Simulation summary

AlMgF5 (Immm) was studied in r2SCAN meta-GGA, where its effective mass of holes in the c direction equals 2.4 m₀, its mh* along b equals 3.1 m₀ and its hole effective mass along a equals 7.6 m₀.

Within r²SCAN+rVV10, CdCs2Br2F2 (I4/mmm) is found to have a basal-plane hole effective mass of 1.5 m₀ and an effective mass of holes in the c direction of 6.8 m₀.

SnMg5Li3As3 (R3m) was studied in r2SCAN meta-GGA, where its basal-plane hole effective mass equals 0.31 m₀.

Within r²SCAN+rVV10, alpha-tetraphosphorus pentasulfide is found to have a mh* along b of 3.2 m₀, a mh at 16° to [100] of 3.5 m₀ and a valence-band hole effective mass at an angle of 16° to the reciprocal axis c* of 4.7 m₀.

Within r2SCAN meta-GGA, AuCuSe4 (P21/m) is found to have a mh* along b of 0.36 m₀, a mh at 25° to [100] of 0.51 m₀ and a valence-band hole effective mass at an angle of 25° to the reciprocal axis c* of 1.8 m₀.

Within r2SCAN meta-GGA, ScAgS2 (C2/m) is found to have a mh* along b of 0.23 m₀, a hole mass 12° off the bc-plane normal of 0.55 m₀ and a m* of holes at 12° from the c-axis of 0.90 m₀.

Within r2SCAN meta-GGA, Hg3Cu6Sb4S12 (R3) is found to have a basal-plane hole effective mass of 0.67 m₀ and an effective mass of holes in the c direction of 1.3 m₀.

Within r2SCAN meta-GGA, CuCeS2 (P21/c) is found to have a hole effective mass perpendicular to the ab plane of 4.4 m₀, a hole effective mass along a of 22 m₀ and a mh* along b of 31 m₀.

C7H5FeNO5 (P21/c) was studied in r²SCAN+rVV10, where its mh* at 16° from [10−1] equals 9.7 m₀, its mh* at 18° from [101] equals 24 m₀ and its mh* along b equals 43 m₀.

Within r²SCAN+U, NiTcF6 (R-3) is found to have a basal-plane hole effective mass of 12 m₀ and an effective mass of holes in the c direction of 8.4 m₀.

BaSr3O4 (Cmmm) was studied in r2SCAN meta-GGA, where its effective mass of holes in the c direction equals 1.1 m₀, its hole effective mass along a equals 1.3 m₀ and its mh* along b equals 5.9 m₀.

Ga9K2Cs (I-4m2) was studied in r2SCAN meta-GGA, where its basal-plane hole effective mass equals 0.18 m₀ and its effective mass of holes in the c direction equals 1.1 m₀.